Calculated properties

Pb8Se3Te5 (No. 10) / PBEsol / unit cell volume: 504.4 Å³ / number of formula units Z: 1
HgK2S2 (No. 57) / r2SCAN+rVV10 / unit cell volume (Z = 4): 594.4 Å³
LiCrCl2F (C2/c) / r2SCAN+U / unit cell volume (20 atoms): 364.4 Å³
InGa3Al3Sb7 (Cm) / PBEsol / volume of the unit cell (Z = 2): 832.0 Å³